Calculations on a random alloy of MgSe0.489S0.511 (F-43m) with DFT-HSE06 yield a calculated band gap with spin-orbit coupling of 3.85 eV, a calculated gap bowing of 0.74 eV and a bowing with spin-orbit coupling of 0.80 eV.